Calculated properties

Calculations on CsLu7S11 (Cmce) with BLYP yield a unit cell volume (152 atoms) of 4101 Å³.
With PBE+D3, we obtain for cubic NaO4I (F-43m, cubic) a unit cell volume (24 atoms) of 522.8 Å³.
Calculations on monoclinic manganese ruthenium tin antimonide (Mn3RuSnSb3) (C2/c, monoclinic) with r²SCAN yield a unit cell volume (32 atoms) of 654.1 Å³ and a volume per atom of 20.44 Å³.
With GGA-PBEsol, we obtain for orthorhombic calcium metaplumbate a unit cell volume (Z = 4) of 272.7 Å³.
Calculations on cubic potassium sodium oxide (KNaO) (P-43m, cubic) with r2SCANh yield a unit cell volume of 209.3 Å³, a number of formula units Z of 4 and a volume per atom of 17.44 Å³.
Calculations on BaAu2(SO4)4 (I422) with r2SCAN+rVV10 yield a unit cell volume of 723.1 Å³ and a number of formula units Z of 2.
With GGA-PBE, we obtain for orthorhombic molybdenum antimonide (MoSb2) (Pnnm, orthorhombic) a unit cell volume (6 atoms) of 143.7 Å³.
With HSE, we obtain for Au3Ag4Cu2Sn3 (P3m1) a unit cell volume (Z = 1) of 226.2 Å³.
Calculations on orthorhombic Cu3Bi6S10I (Pnma, orthorhombic) with optB86b-vdW yield a unit cell volume (80 atoms) of 1902 Å³.
With PET-OMat-S (machine-learned potential), we obtain for cubic nickel antimonide (Ni3Sb) (Pm-3m, cubic) a unit cell volume (4 atoms) of 51.54 Å³.
Calculations on CeRuTe (F-43m) with r²SCAN yield a unit cell volume (Z = 4) of 283.3 Å³.
Calculations on orthorhombic silver magnesium platinum oxide (AgMgPtO4) (Imma, orthorhombic) with r²SCAN yield a unit cell volume (Z = 4) of 343.8 Å³ and a volume per atom of 12.28 Å³.
With r²SCAN, we obtain for Ba3SiO (Pnma) a unit cell volume of 618.4 Å³ and a number of formula units Z of 4.
Calculations on rhombohedral MnIr2Al4 intermetallic (R-3m, rhombohedral) with r²SCAN yield a unit cell volume (hexagonal axes, Z = 3) of 313.1 Å³ and a volume per atom of 14.91 Å³.
With BEEF-vdW, we obtain for Ca3Fe2Si3O12 (Ia-3d) a unit cell volume of 1826 Å³, a number of formula units Z of 8 and a volume per atom of 11.41 Å³.
With HSE06+D3, we obtain for trigonal TeSe (P3_221, trigonal) a unit cell volume of 167.6 Å³ and a number of atoms in the cell of 6.
With r2SCAN+U, we obtain for CaZnFe(AsO4)2(O2) (P-1) a unit cell volume (Z = 1) of 184.2 Å³ and a volume per atom of 12.28 Å³.
With MACE-MPA-0 (machine-learned potential), we obtain for Cu3ZnO4 (Cmmm) a unit cell volume (Z = 2) of 156.6 Å³ and a volume per atom of 9.787 Å³.
With r²SCAN, we obtain for zinc-blende AlP (F-43m) a unit cell volume (Z = 4) of 163.9 Å³ and a volume per atom of 20.49 Å³.
Calculations on orthorhombic lanthanum palladium indium silicide (LaPdIn2Si) (Imm2, orthorhombic) with optB86b-vdW yield a unit cell volume (10 atoms) of 220.4 Å³.
With SevenNet-0+D3(BJ) (machine-learned potential), we obtain for tetragonal strontium tin nitride (SrSnN2) (P4/nmm, tetragonal) a unit cell volume of 133.4 Å³, a number of formula units Z of 2 and a volume per atom of 16.68 Å³.
With r²SCAN, we obtain for Ti2AgSi2 (C2/m) a unit cell volume (20 atoms) of 312.6 Å³.
With PET-OMat-S (machine-learned potential), we obtain for trigonal tantalum zirconium chromium nitride (Ta3Zr2CrN6) (P3m1, trigonal) a unit cell volume of 134.0 Å³ and a number of atoms in the cell of 12.
Calculations on trigonal Zn2SeTe (P3m1, trigonal) with DFT-LDA yield a unit cell volume (4 atoms) of 98.24 Å³.
Calculations on trigonal silver gallium indium oxide (Ag2GaInO4) (P-3m1, trigonal) with GGA-PBEsol yield a unit cell volume (8 atoms) of 106.1 Å³.
Calculations on tetragonal Li2BeSiTe4 (I-42m, tetragonal) with GGA-PBEsol yield a unit cell volume (Z = 2) of 426.0 Å³ and a volume per atom of 26.63 Å³.
Calculations on cubic titanium gallium oxide (Ti6Ga2O) (Fm-3m, cubic) with r²SCAN yield a unit cell volume of 529.6 Å³, a number of atoms in the cell of 36 and a volume per atom of 14.71 Å³.
With GGA-PBE, we obtain for NdCoIn3 (Pnma) a unit cell volume (Z = 4) of 455.0 Å³.
Calculations on Zn2STe (P-4m2) with PW91 yield a unit cell volume of 100.4 Å³, a number of formula units Z of 1 and a volume per atom of 25.09 Å³.
Calculations on orthorhombic manganese molybdenum bromide (MnMoBr5) (C222_1, orthorhombic) with r2SCAN+U+rVV10 yield a unit cell volume (28 atoms) of 824.6 Å³ and a volume per atom of 29.45 Å³.
Calculations on ZrGaGe2 (I4/mmm) with r²SCAN yield a unit cell volume of 142.2 Å³, a number of formula units Z of 2 and a volume per atom of 17.78 Å³.
With PET-OMat-S (machine-learned potential), we obtain for trigonal indium gallium aluminum arsenide (In2GaAl3As6) (P3m1, trigonal) a unit cell volume of 306.4 Å³ and a number of atoms in the cell of 12.